When Ti vacancy in Ca3Ti2O7 [Cmc21] (in the growth that favours it most) is calculated with r2SCAN with HSE06 band edges (remark: further charges may be stable), the formation energy in the +4 charge state with the Fermi level at the valence band maximum is 0.45 eV, the formation energy in the +3 charge state with the Fermi level at the valence band maximum is 1.71 eV, the formation energy in the +2 charge state with the Fermi level at the valence band maximum is 2.80 eV, the formation energy in the +1 charge state with the Fermi level at the valence band maximum is 4.09 eV, the formation energy in the 0 charge state with the Fermi level at the valence band maximum is 5.50 eV and the formation energy in the -1 charge state with the Fermi level at the valence band maximum is 7.16 eV.
We ran r2SCAN meta-GGA on Sr₂AuGa₃Ge₄ [P4̄m2] and found that its number of electrons in occupied 4s states per Ge atom is 1.4, its E_F-referenced center of mass of the occupied Ge 4s partial DOS is -8.58 eV, its number of electrons in occupied 4p states per Ge atom is 3.0 and its E_F-referenced center of mass of the occupied Ge 4p partial DOS is -3.37 eV.
When IZO glass (In:Zn = 56:44) is calculated with r2SCAN+rVV10 (remark: a learned potential made the glass; this method failed its lab check; its conductivities tend to be low), the Allen–Feldman thermal conductivity κ_AF at T = 600 K is 0.872 W/m-K.
When Cs₂Pr₂PaS₆ [C2/m] is calculated with r2SCAN+rVV10, the hole mass along the a-axis is 15 m0 and the m_h* (∥ b) is 22 m0.